Calculated properties

When orthorhombic ZnCu<sub>2</sub>Sr in Pmmn, No. 59 is calculated with r2SCAN, the Cu quadrupolar coupling constant C<sub>Q</sub> (absolute value) is 30.6 MHz, the frequency of the uppermost Cu NQR line is 15.4 MHz, the V<sub>zz</sub>(Zn) is 6.08 ×10²¹ V/m², the Zn quadrupolar asymmetry parameter η<sub>Q</sub> is 0.35, the Zn quadrupolar coupling constant C<sub>Q</sub> (absolute value) is 17.9 MHz and the frequency of the uppermost Zn NQR line is 5.26 MHz. We ran r2SCAN shifted to the HSE06 gap on rhombohedral Nb<sub>3</sub>TaNa<sub>4</sub>N<sub>8</sub> in R-3m, No. 166 and found that its computed onset–gap separation (E<sub>onset</sub> − E<sub>gap</sub>) is 0.20 eV, its direct absorption edge (α = 10 μm⁻¹) is 2.37 eV, its α at 589 nm (direct transitions only) is 0.85 per μm and its η<sub>max</sub> of an ideal 0.5 μm thick solar cell (direct transitions only) is 19.5 %.